Computed values

Au2CdGeS4 (I-42m) by hybrid DFT (HSE06) => electron effective mass 0.09 m0
CaPd2P2 (I4/mmm, No. 139) by DFT (r2SCAN) => shear modulus 51.2 GPa, Young's modulus of elasticity 135 GPa, Poisson's ratio 0.32, mass density 6.28 g cm⁻³, bulk modulus 121 GPa, AU 0.30
β-B2O3 (Cmc2_1, No. 36), Ge incorporated on the B sublattice (Ge_B), in the growth limit that most favours this defect by r²SCAN with HSE06 band edges (remark: further charges may be stable) => formation energy E_f of the defect with charge 0 for a Fermi level at the top of the valence band 4.48 eV, formation energy E_f of the defect with charge -1 for a Fermi level at the top of the valence band 9.09 eV
HgF2(111) grown on hexagonal MoTe2(0001) by r²SCAN+rVV10 with HSE06 band edges => valence band offset Ev(HgF2) − Ev(MoTe2) -2.16 eV, conduction band offset Ec(HgF2) − Ec(MoTe2) -0.885 eV